Calculated properties

crystal; space group; method; result
Pd3S; I-4; r²SCAN; "interband ε2 (0.5 eV) 75; interband ε2 (0.75 eV) 63; interband ε2 (1 eV) 46; interband ε2 (1.25 eV) 34; interband ε2 (1.5 eV) 26; interband ε2 (2 eV) 18"
CaAu3In3; Pmmn; r²SCAN; "interband ε2 (0.5 eV) 80; interband ε2 (0.75 eV) 64; interband ε2 (1 eV) 57; interband ε2 (1.25 eV) 40; interband ε2 (1.5 eV) 26; interband ε2 (2 eV) 13"
TaNi2Ir; Amm2; r²SCAN; "interband ε2 (3 eV) 25; interband ε2 (5 eV) 12"
AgZn2Ga3; Fddd; r²SCAN; "interband ε2 (0.5 eV) 99; interband ε2 (0.75 eV) 55; interband ε2 (1 eV) 34; interband ε2 (1.25 eV) 30; interband ε2 (1.5 eV) 39; interband ε2 (2 eV) 31"
RhIr3Ge4; Pm; r²SCAN; "interband ε2 (0.5 eV) 19; interband ε2 (0.75 eV) 13; interband ε2 (1 eV) 10; interband ε2 (1.25 eV) 11; interband ε2 (1.5 eV) 11; interband ε2 (2 eV) 16"
Ca2Pd3CuSb4; P-4m2; r²SCAN; "interband ε2 (0.5 eV) 79; interband ε2 (0.75 eV) 40; interband ε2 (1 eV) 31; interband ε2 (1.25 eV) 19; interband ε2 (1.5 eV) 12; interband ε2 (2 eV) 5.9"
Mg5Zn; P4/mmm; r²SCAN; "interband ε2 (0.5 eV) 127; interband ε2 (0.75 eV) 84; interband ε2 (1 eV) 34; interband ε2 (1.25 eV) 43; interband ε2 (1.5 eV) 21; interband ε2 (2 eV) 7.8"
Mg2Ir3PdSn4; P-4m2; r²SCAN; "interband ε2 (0.5 eV) 60; interband ε2 (0.75 eV) 36; interband ε2 (1 eV) 35; interband ε2 (1.25 eV) 31; interband ε2 (1.5 eV) 24; interband ε2 (2 eV) 22"
Sr3Mg9Ag2; Immm; r²SCAN; "interband ε2 (3 eV) 4.5; interband ε2 (5 eV) 2.1"
Sr2Mg5Ag4; Immm; r²SCAN; "interband ε2 (3 eV) 3.5; interband ε2 (5 eV) 2.6"
Pd2ZrSn; P63/mmc; r²SCAN; "interband ε2 (3 eV) 18; interband ε2 (5 eV) 8.0"
SrIrAs; I41md; r²SCAN; "interband ε2 (0.5 eV) 56; interband ε2 (0.75 eV) 39; interband ε2 (1 eV) 26; interband ε2 (1.25 eV) 28; interband ε2 (1.5 eV) 19; interband ε2 (2 eV) 14"
Ni12Pd2Si7; P-6; r²SCAN; "interband ε2 (0.5 eV) 46; interband ε2 (0.75 eV) 24; interband ε2 (1 eV) 28; interband ε2 (1.25 eV) 23; interband ε2 (1.5 eV) 21; interband ε2 (2 eV) 20"
Pd5Cu2Al; Pbam; r²SCAN; "interband ε2 (3 eV) 10; interband ε2 (5 eV) 5.3"
Rh6IrGa; P4/mmm; r²SCAN; "interband ε2 (3 eV) 19; interband ε2 (5 eV) 5.8"
Ca2MgScSe4; P2/m; r²SCAN; "interband ε2 (0.5 eV) 0.96; interband ε2 (0.75 eV) 0.39; interband ε2 (1 eV) 0.35; interband ε2 (1.25 eV) 1.4; interband ε2 (1.5 eV) 2.8; interband ε2 (2 eV) 0.87"
KTl2IrBr8; P2/m; r2SCAN+rVV10; "interband ε2 (3 eV) 2.2; interband ε2 (5 eV) 2.0"
Y3Mg4S8; C2/m; r²SCAN; "interband ε2 (0.5 eV) 0.19; interband ε2 (0.75 eV) 0.58; interband ε2 (1 eV) 0.14; interband ε2 (1.25 eV) 0.21; interband ε2 (1.5 eV) 0.38; interband ε2 (2 eV) 0.16"
ZrCo2B2; I4/mmm; r²SCAN; "interband ε2 (3 eV) 8.7; interband ε2 (5 eV) 9.5"
ZrRh5Si; P4/mmm; r²SCAN; "interband ε2 (0.5 eV) 94; interband ε2 (0.75 eV) 54; interband ε2 (1 eV) 40; interband ε2 (1.25 eV) 31; interband ε2 (1.5 eV) 24; interband ε2 (2 eV) 19"
Sr3Mg2Ag7; R-3m; r²SCAN; "interband ε2 (3 eV) 2.1; interband ε2 (5 eV) 4.0"
Zr5Ru6In; Immm; r²SCAN; "interband ε2 (3 eV) 23; interband ε2 (5 eV) 15"
Pd2AuSn4; R-3m; r²SCAN; "interband ε2 (3 eV) 11; interband ε2 (5 eV) 5.3"
SrCaAu4; Immm; r²SCAN; "interband ε2 (0.5 eV) 22; interband ε2 (0.75 eV) 12; interband ε2 (1 eV) 5.7; interband ε2 (1.25 eV) 6.0; interband ε2 (1.5 eV) 9.2; interband ε2 (2 eV) 12"
Hf5Rh6In; Immm; r²SCAN; "interband ε2 (3 eV) 12; interband ε2 (5 eV) 13"
MgRh2Sb; Fm-3m; r²SCAN; "interband ε2 (0.5 eV) 29; interband ε2 (0.75 eV) 23; interband ε2 (1 eV) 17; interband ε2 (1.25 eV) 13; interband ε2 (1.5 eV) 13; interband ε2 (2 eV) 12"
CaPdGe; Pnma; r²SCAN; "interband ε2 (0.5 eV) 73; interband ε2 (0.75 eV) 40; interband ε2 (1 eV) 28; interband ε2 (1.25 eV) 21; interband ε2 (1.5 eV) 13; interband ε2 (2 eV) 6.9"
C14 Laves phase CsNa2; P63/mmc; r²SCAN; "interband ε2 (3 eV) 0.63; interband ε2 (5 eV) 0.18"
LaPtZn4; Pmma; r²SCAN; "interband ε2 (3 eV) 10; interband ε2 (5 eV) 7.4"
Sn3Sb8; R-3m; r2SCAN+rVV10; "interband ε2 (3 eV) 6.8; interband ε2 (5 eV) 3.5"
Y5IrAg4; P4/mmm; r²SCAN; "interband ε2 (3 eV) 6.5; interband ε2 (5 eV) 7.4"
V6NiGa; Pm-3; r²SCAN; "interband ε2 (0.5 eV) 91; interband ε2 (0.75 eV) 76; interband ε2 (1 eV) 68; interband ε2 (1.25 eV) 53; interband ε2 (1.5 eV) 52; interband ε2 (2 eV) 31"